Calculated properties

r2SCAN+rVV10+SOC predicts that Cd substituting for Au in Au4Cu4Ge (I4/mmm) (1 in 12) (remark: doubtful: it includes the strain energy of another functional's geometry) has a substitution energy of -0.03 eV.
HISS gives SnTiS4 (P3m1) ((0001) biaxial strain, ε∥ = -3%, ε⊥ = 0) a calculated band gap of 1.25 eV.
r²SCAN gives Ni6Y12Te (Im-3) a states at the Fermi level of 0.91 per eV per atom.
r²SCAN predicts that strontium substituting for potassium (next to 4 Ag, 4 As, 4 K and 3 Na) in ordered K1.5Na0.5AgAs (Pm) (1 of 12 replaced) has a lattice constant a of 6.215 Å, a lattice constant b of 5.895 Å, a lattice constant c of 6.270 Å, a mean distance from the doped site to its 15 nearest neighbours of 3.653 Å and a change in volume per atom of -0.675 %.
BEEF-vdW gives a neutral Al vacancy in YGaAl2 (P4/mmm) (32-atom cell, from the pure elements) (remark: doubtful: it includes the strain energy of another functional's geometry) a formation energy of 0.94 eV.
r2SCAN+U predicts that Cu2Eu2CaO6 (C2/c) has a plasma frequency of 0.31 eV, a rms Fermi velocity of 0.62 ×10⁵ m/s, a resistivity times mean free path of 402 ×10⁻¹⁶ Ω m², a lowest plasma frequency of 0.14 eV, a highest plasma frequency of 0.39 eV and a resistivity times mean free path along best axis of 271 ×10⁻¹⁶ Ω m².
PBEsol+DMFT gives Ba4Ag4ZnCoO4Se4 (Cmmm) a largest lasting moment of a d shell in the paramagnet of 2.896 μB and a largest instantaneous moment of a d shell of 2.925 μB.
r²SCAN gives RuCo4Sc5 (P4/mmm) a resistivity times mean free path along worst axis of 38.6 ×10⁻¹⁶ Ω m².